DFT results

Compound & Symmetry & Case & Method & Remark & Highest phonon wavenumber at q = 0 (without LO–TO splitting) [cm-1] \\
\hline
AuBiTe2 & R-3m & on the lattice of InBiTe2 & GAM & without LO-TO splitting & 76 \\